wurtzite indium monoarsenide by r2SCAN+D3(BJ) => volume of the conventional unit cell 112.3 Å³, number of formula units Z 2, volume per atom 28.08 Å³
Sr2ScInO4F2 (P21/c) by r2SCAN => conventional cell volume (Z = 2) 280.2 Å³
InGaO<sub>3</sub> (Pnma, #62) by r2SCAN => unit-cell volume 211.7 Å³, number of atoms in the cell 20, volume per atom 10.58 Å³
V4AlC3 MAX phase (P63/mmc) by CHGNet 0.3.0 (machine-learned potential) => cell volume 169.6 Å³, number of atoms in the cell 16
Heusler ScPd<sub>2</sub>In by HSE06 => unit cell volume (Z = 4) 280.3 Å³, volume per atom 17.52 Å³
gold (Au) (Im-3m, #229) by WC => conventional cell volume 34.84 Å³, number of atoms in the cell 2
Sn<sub>2</sub>GeSTe<sub>2</sub> (Cm, #8) by r2SCAN => unit cell volume 346.2 Å³, number of formula units Z 2
Cs2Cd3N2Se (P6/mmm) by MACE-MPA-0 (machine-learned potential) => cell volume (Z = 1) 288.2 Å³